optPBE-vdW run on Sc2AlNbO7 (space group #8) finished: unit-cell volume = 294.7 Å³, number of atoms in the cell = 22
r²SCAN run on SrCdO2 (space group #123) finished: unit-cell volume (4 atoms) = 60.76 Å³
r²SCAN run on BaIrIn4 (space group #51) finished: unit-cell volume = 307.4 Å³, number of atoms in the cell = 12
r2SCAN+U run on Rb2LiFeF6 (space group #225) finished: unit-cell volume (Z = 4) = 551.6 Å³
GGA-PBE run on BaFe2O3S (space group #162) finished: unit-cell volume = 246.7 Å³, number of formula units Z = 2
r²SCAN run on ZrGe2S2O4 (space group #1) finished: unit-cell volume = 157.5 Å³, number of formula units Z = 1, volume per atom = 17.50 Å³
r2SCAN+rVV10 run on LiLa2Os (space group Fm-3m) finished: unit-cell volume (16 atoms) = 376.8 Å³, volume per atom = 23.55 Å³
rVV10 run on hexagonal GaTe (space group #194) finished: unit-cell volume (8 atoms) = 253.5 Å³
GGA-PBEsol run on HgN2 (space group C2/m) (remark: doubtful) finished: unit-cell volume = 153.4 Å³, number of atoms in the cell = 6, volume per atom = 25.57 Å³
MACE-MPA-0 (machine-learned potential) run on Au2S3 (space group Fdd2) finished: unit-cell volume (Z = 8) = 893.5 Å³
PBEsol+D3 run on ordered Al0.25Ga0.75P0.5As0.5 (space group #8) finished: unit-cell volume = 342.7 Å³, number of atoms in the cell = 16
HSEsol run on NaCd26Se26At (space group #216) finished: unit-cell volume = 6145 Å³, number of formula units Z = 4